compound & symmetry & theory & result \\
\hline
Bi3SnPt2 & Pm & r²SCAN+rVV10 & unit cell volume (6 atoms) 153.1 Å³; volume per atom 25.52 Å³ \\
C13H14BrNO & P-1 & r²SCAN+rVV10 & unit cell volume 572.4 Å³; number of formula units Z 2 \\